Simulation summary

[hybrid DFT (HSE06)] Al4P2AsSb (P-42m, No. 111): calculated smallest direct gap = 1.203 eV